* titanium tantalum oxide (Ti₂₄Ta₂O₅₃) (space group C2): r2SCAN+U conventional cell volume 1800 Å³, number of atoms in the cell 158
* barium tungsten nitride (Ba₃WN₃) (space group Cmcm): GGA-PBEsol volume of the conventional unit cell 613.3 Å³, number of atoms in the cell 28